Simulation summary

Crystal  Symmetry  Case  Theory  Remark  Result
Y$_3$AgGa$_3$  C2/m  -  r²SCAN  -  shear elastic modulus 46.4 GPa; Young's modulus E 116 GPa; Poisson ratio 0.25; calculated density 6.11 g/cc; inverse volume compressibility 76.2 GPa; universal anisotropy index A^U 0.14
As2O3  P42/n  -  r²SCAN+rVV10  -  theoretical 1L band gap 4.40 eV
Ba$_2$Pd$_2$Al  Fdd2  -  r²SCAN  -  real part of the relative permittivity at 633 nm -4.7; optical dielectric constant (imaginary part, 633 nm) 11
Sb2S5  Fdd2  -  GW (G0W0@PBEsol)  -  theoretical bandgap energy 3.04 eV
Ca3B2N4  Pnnm  Li on Ca's site, site 4g at 0.25 0.24 0, in the growth that favours it most  r²SCAN with HSE06 band edges  further charges may be stable  energy of defect formation with the Fermi level at the gap centre 1.36 eV
Rb4GeSiS6  Cm  -  r²SCAN+rVV10  -  theoretical minimum vertical gap between the valence and conduction bands 2.86 eV
FrCm(SeO4)2  P-3  -  r²SCAN  -  energy above the hull (EAH) 0.0 meV atom⁻¹; calculated density 5.11 g/cc; M$_{tot}$ 0.00 μB per formula unit; formation energy with SOC -1.603 eV atom⁻¹
In$_2$PtAg  P4/mmm  -  PBEsol  doubtful  ⟨v$_F$⟩ 8.498 10⁵ m/s